Simulation summary

compound  space group  method  cell volume (20 atoms) [Å³]
Ta4Nb4HfTiC10  P2/m  r²SCAN  224.5